Calculated properties

With r2SCAN+U, we obtain for triclinic Cu3O2(O2) in P-1 a largest atomic moment of 0.63 μB, a magnetisation of 0.00 T and a lead of parallel spins over the best other order of -47 meV per magnetic atom.
With r2SCAN with HSE06 band edges, we obtain for a native O interstitial in cubic Ca6HfO8 (calcium hafnium oxide) in Fm-3m (in the growth that favours it most) a formation energy with Fermi level at valence band top (charge +1) of 1.10 eV, a formation energy with Fermi level at valence band top (charge -1) of 5.37 eV and a formation energy with Fermi level at valence band top (charge -2) of 9.44 eV.
Calculations on NiAgZn2 in P4/mmm with r2SCAN meta-GGA yield a magnetisation of 0.051 T and a spin polarisation at Fermi level of 5 %.
With r2SCAN meta-GGA, we obtain for hexagonal Ho-Ga compound HoGa3 in P6_3/mmc a states at the Fermi level of 0.27 per eV per atom.
Calculations on rhombohedral CdO (cadmium oxide) in R3m with r2SCAN meta-GGA yield a mean phonon frequency of 254 cm-1, a Debye temperature of the mean phonon frequency of 488 K, a widest phonon gap of 140 cm-1, a zero point energy of 47.3 meV/atom and an isochoric specific heat at 298 K of 0.331 J/(g K). In the lab, CdO (Fm-3m) shows a Debye temperature of 450 K.
Calculations on triclinic Sb3SeS3 in P-1 with r2SCAN + spin-orbit coupling (remark: The undoped crystal's own electrons and holes change the coefficient by 10 μV/K or more up to 10²¹ per cm³ at 300 K, up to 10²¹ at 600 K and up to 10²¹ at 900 K, and the second set's often at heavier doping and lower temperature too. Those values, of which some even have their sign reversed, hang on the overlap, and on giving electrons and holes the same relaxation time. r2SCAN can close a real gap. HSE06 gives these bands no gap) yield a undoped conductivity over relaxation time (third, 300 K) of 11 ×10¹⁸ per Ω m s, a undoped conductivity over relaxation time (third, 600 K) of 10 ×10¹⁸ per Ω m s and a undoped conductivity over relaxation time (third, 900 K) of 10 ×10¹⁸ per Ω m s.
With r2SCAN + spin-orbit coupling, we obtain for Ag2SeS3 in Cc a valence spin splitting of 6 meV, a valence spin splitting coefficient α of 0.09 eV Å, a conduction spin splitting of 0.00 meV and a conduction spin splitting coefficient α of 0.10 eV Å.
With r2SCAN+rVV10, we obtain for monoclinic UO2(H2AsO4)2·H2O in C2/c a hole mass (at 2° from c) of 4.0 m_e, a hole mass (at 2° from the normal to the bc plane) of 9.8 m_e and a hole mass (along b) of 26 m_e.
Calculations on monoclinic MnCl2·2H2O in C2/m with r2SCAN+U+rVV10 yield a largest spin moment within a sphere of 4.21 μB.
With r2SCAN meta-GGA, we obtain for monoclinic Ru-Rh compound Ru2Rh3 in C2/m a plasma frequency of 7.51 eV, a rms Fermi velocity of 5.26 ×10⁵ m/s, a resistivity times mean free path of 5.01 ×10⁻¹⁶ Ω m², a lowest plasma frequency of 7.28 eV, a highest plasma frequency of 7.68 eV and a resistivity times mean free path along best axis of 4.76 ×10⁻¹⁶ Ω m².
With r2SCAN+SOC, we obtain for a neutral vacancy on the Hf sublattice (site 3 of 4) in monoclinic Hf4Zr4C7N in Cm (48-atom cell, from the pure elements) (remark: doubtful: it includes the strain energy of another functional's geometry) a defect formation energy of 9.9 eV.
Calculations on monoclinic Cu2HgSnSe3S in Cm with r2SCAN meta-GGA yield an elastic constant (C11) of 97.7 GPa, an elastic constant (C12) of 34.2 GPa, an elastic constant (C13) of 53.9 GPa, an elastic constant (C22) of 102 GPa, an elastic constant (C23) of 53.3 GPa and an elastic constant (C33) of 79.8 GPa.
With r2SCAN meta-GGA, we obtain for monoclinic Ba-Zn-Ga compound Ba3Zn2Ga in C2/c a mean Bader basin volume (Ba) of 34.9 Å³, a mean Bader basin volume (Zn) of 32.7 Å³ and a mean Bader basin volume (Ga) of 36.7 Å³.
With HSE06 hybrid DFT, we obtain for RuAsO4 in I41md a computed band gap of 0.8 eV.
With r2SCAN+U, we obtain for orthorhombic Rb2LiCoF6 (rubidium lithium cobalt fluoride) in Immm a volume of 14 Å³/atom.
With r2SCAN meta-GGA, we obtain for Np-237 Mossbauer data on tetragonal Tl2PbNpF8 (thallium lead neptunium fluoride) in I-4m2 an isomer shift against NpAl2 (Np) of -4 mm/s.
With r2SCAN meta-GGA, we obtain for rhombohedral Y2MgGeO6 in R-3 an electron density of states mass of 2.6 m_e, an effective density of conduction states at 300 K of 1.1e+20 per cm³, a distance to the next conduction band of 0.05 eV, a hole mass of 2.1 m_e, a hole density of states mass of 5.7 m_e and an effective density of valence states at 300 K of 3.4e+20 per cm³.
Calculations on rhombohedral Pt3Au3Te8 (platinum gold telluride) in R-3m with r2SCAN+rVV10 yield a reflectance (450 nm) of 48 %, a reflectance (550 nm) of 44 %, a reflectance (633 nm) of 47 % and a reflectance (650 nm) of 48 %.
With r2SCAN shifted to the HSE06 gap, we obtain for monoclinic PbZnTi2O6 (lead zinc titanium oxide) in C2/c a refractive index at long wavelengths of 2.08, an electronic permittivity of 4.31, a refractive index at 589 nm of 2.14, a birefringence at long wavelengths of 0.109, a birefringence at 589 nm of 0.122 and a Abbe number of 22.
With HISS, we obtain for tetragonal WO3 (tungsten oxide) in P-42_1m a computed smallest direct gap of 3.216 eV. Experimentally, WO3 (P21/c) has a smallest direct gap of 3.5 eV (direct optical gap, photoelectrochemical).
Calculations on an orthorhombic ZrSi (010)/tetragonal Na3PaF8 (001) stack with r2SCAN+rVV10 with HSE06 band edges (remark: this method failed a lab check: a barrier's change between two metals on one substrate) yield an electron barrier of 2.57 eV and a hole barrier of 3.74 eV.
With r2SCAN meta-GGA, we obtain for MgCu4Sn-type YMgNi4 an energy of formation of -0.3 eV/atom.
Calculations on La5TiIn2N2 in I4/mmm with WC (remark: doubtful: the average over energy may be far from the value at the Fermi level itself, and can even change the other way) yield a density of states within about 0.2 eV of the Fermi level of 0.641 states/eV per atom.
Calculations on monoclinic Mg4Sn3GeN8 in Pm with r2SCAN+rVV10 yield a computed band gap of 1.6 eV.